Crystal & Symmetry & Functional & Remark & Relative energy E_rel (reference: Pm-3 ordering) [meV/atom] \\
\hline
TiZr6Bi & P-3 & HSEsol & doubtful: it includes the strain energy of another functional's geometry & 0.357 \\